Computed values

| crystal | space group | case | functional | result | measured |
|---|---|---|---|---|---|
| 4H-SiC | P63mc | at 2.5 GPa | DFT-PBEsol | softest optical mode frequency at q = 0 (negative if unstable) 188.5 1/cm; mean linear thermal expansivity at room temperature 2.115 10⁻⁶/K; basal-plane linear expansion coefficient α_⊥ at room temperature 2.074 10⁻⁶/K; CTE ∥ c at room temperature 2.197 10⁻⁶/K; mean Gruneisen parameter ⟨γ⟩ (300 K) 0.674; C_p at room temperature 26.94 J/(mol K) | SiC (4H, P63mc) at ambient pressure: linear thermal expansion coefficient 4 10⁻⁶/K, linear thermal expansion coefficient 4.2 10⁻⁶/K (in the basal plane), linear thermal expansion coefficient 4.13 10⁻⁶/K (along c), heat capacity 27.6 J/(mol K) (298 K); SiC (phase not stated) at ambient pressure: Grüneisen parameter 0.76 (high-temperature value, thermal expansion) |
| CrSnO2 | R-3m | - | r2SCAN+U | energy above the convex hull 95 meV/atom; total DOS at the Fermi energy 0.10 per eV per atom; band value of the electronic specific heat coefficient 0.92 mJ/(mol K²); D_calc 6.33 g/cm3; E_form (SOC) -1.754 eV per atom | - |